Calculated properties

| crystal | symmetry | system | method | remark | result |
|---|---|---|---|---|---|
| Sc₃ZrNi₄ | R-3m, rhombohedral | - | r²SCAN | - | modulus of elasticity in shear 48.7 GPa; Young's modulus of elasticity 129 GPa; Poisson's ratio ν 0.33; crystal density 6.05 g/cm^3; bulk modulus B 124 GPa; universal anisotropic index 0.02 |
| Cs₂Nd₂US₆ | C2/m, monoclinic | - | r2SCAN+rVV10 | - | EFG tensor eigenvalue Vzz for Cs -11.8 ×10²¹ V/m²; (Vxx − Vyy)/Vzz at the Cs site 0.10; Cs quadrupolar coupling constant CQ (absolute value) 0.979 MHz; highest pure quadrupole resonance frequency of cesium 0.210 MHz |
| Sr₂Ca₆Ir | Fm-3m, cubic | - | r²SCAN | - | NN Ca–Ir separation 2.77 angstrom; NN Sr–Ca separation 4.04 angstrom |
| InSiSb | Imm2, orthorhombic | - | r2SCAN+rVV10 | - | enthalpy of formation 0.02 eV/atom |
| Y₃Au₂In₂ | Cmmm, orthorhombic | - | r²SCAN | - | density of states at the Fermi energy including spin-orbit interaction 0.56 per eV per atom |
| MgPt₄Ni₄ | I4/mmm, tetragonal | - | HSE | doubtful | enthalpy of formation -0.39 eV/atom |
| LaRhGeSi | P2₁/m, monoclinic | - | r²SCAN | - | ε″ (interband, 0.5 eV) 53; ε″ (interband, 0.75 eV) 30; ε″ (interband, 1 eV) 24; ε″ (interband, 1.25 eV) 20; ε″ (interband, 1.5 eV) 21; ε″ (interband, 2 eV) 16 |
| CuScSe₂ | C2/m, monoclinic | - | r²SCAN | - | enthalpy of formation -1.29 eV/atom |
| beta-Ga₂O₃ | - | hydrogen–calcium defect pair (Hᵢ–Ca_Ga) | HSE | - | E_bind for Fermi level at the host's own trapped hole's level (positive if bound) 0.31 eV; E_bind for Fermi energy at mid-gap (positive if bound) 0.81 eV; E_bind for Fermi energy at the conduction band edge (positive if bound) 0.81 eV; E_bind for neutral defects (positive if bound) 4.23 eV |
| SrCuZn₃ | Cmcm, orthorhombic | - | r²SCAN | - | average Sr Bader charge 1.38 e; average Cu Bader charge -0.60 e; average Zn Bader charge -0.26 e |
| Y₅CuIn₄ | P4/mmm, tetragonal | - | r²SCAN | - | partial DOS of Y 4d states at EF per eV and Y atom 0.82; partial DOS of Cu 3d states at EF per eV and Cu atom 0.15; partial DOS of In 5s states at EF per eV and In atom 0.042; partial DOS of In 5p states at EF per eV and In atom 0.25 |
| Hf₃N₂ | R-3m, rhombohedral | same cell size and shape as Ti₃N₂ | GGA-PBEsol | - | phonon-limited basal-plane resistivity at 300 K 34.42 μΩ cm; phonon-limited resistivity along the c axis at 300 K 15.81 μΩ cm; electron-phonon coupling parameter 0.412; mean free path le of conduction electrons at 300 K 7.701 nm |
| Mg₃AuIn | Pm-3m, cubic | - | r²SCAN | - | unscreened free-carrier plasma energy ħω_p 6.29 eV; lowest bulk plasmon energy 11.46 eV; localized surface plasmon resonance quality factor −ε1/ε2 at 633 nm 1.6; αs (opaque sample) 19 %; daylight transmittance of a 10 nm film 25 %; average imaginary part of the interband relative permittivity (800–2500 nm) 65 |
| Li2MnSiO4 | Pc | at 300 K | r2SCAN+U | - | lattice thermal conductivity along the a axis 8.8 W/m·K; b-axis lattice thermal conductivity 7.0 W/m·K; κL along c 7.8 W/m·K |
| Nb₄Cu₃ | Cmmm, orthorhombic | molybdenum on the niobium site (15-fold site), 1/16 substitution | r²SCAN | - | density of states N(E) averaged over approximately EF ± 0.4 eV 0.845 states/eV per atom |
| Pd₅AuIn₄ | P4/mmm, tetragonal | - | r²SCAN | - | partial DOS of Pd 4d states at EF per eV and Pd atom 0.22; partial DOS of Au 5d states at EF per eV and Au atom 0.082; partial DOS of In 5s states at EF per eV and In atom 0.074; partial DOS of In 5p states at EF per eV and In atom 0.31 |